compound  space group  method  remark  result
Sn4MnRb  Pnma  GGA-PBE  -  cell volume V (24 atoms) 785.8 Å³
MnCo2ZnO4  I-42m  r2SCAN+U  -  cell volume V (16 atoms) 194.9 Å³; volume per atom 12.18 Å³
Cu2SiTe3  Cm  SevenNet-0 (machine-learned potential)  -  cell volume V (24 atoms) 641.7 Å³
TiSSe  P-3m1  rev-vdW-DF2  -  cell volume V (Z = 2) 125.0 Å³; volume per atom 20.84 Å³
Cd2Bi  P6/mmm  RPBE+SOC  -  cell volume V 87.14 Å³; number of formula units Z 1; volume per atom 29.05 Å³
RuLuGe  Pnma  r²SCAN  -  cell volume V 214.4 Å³; number of atoms in the cell 12
Nb5TaAsP5  Imm2  r²SCAN  -  cell volume V (Z = 2) 388.9 Å³; volume per atom 16.20 Å³
CaKAs  P4/nmm  r²SCAN  -  cell volume V (6 atoms) 199.7 Å³
wurtz-kesterite SnZnLi2S4  -  r²SCAN  -  cell volume V (Z = 2) 342.9 Å³
Au7RhTi4  C2/m  GGA-PBEsol  -  cell volume V (24 atoms) 390.9 Å³
SnZrO4  Cmmm  rSCAN  -  cell volume V (Z = 2) 150.0 Å³; volume per atom 12.50 Å³
BaCdSe2  P63/mmc  HSE12+SOC  -  cell volume V 229.4 Å³; number of atoms in the cell 8
ZnSiN2  P-6m2  DFT-LDA  -  cell volume V (Z = 1) 44.63 Å³; volume per atom 11.16 Å³
Co3Ru5  Im-3m  PET-OMat-S (machine-learned potential)  -  cell volume V (16 atoms) 209.5 Å³
ScLaS3  P3m1  SevenNet-l3i5 (machine-learned potential)  doubtful: it relaxed to a cell whose proportions differ from the given one's by over 8%  cell volume V (5 atoms) 119.4 Å³
Pd6LaSi3  P2_1/m  r²SCAN  -  cell volume V 653.2 Å³; number of formula units Z 4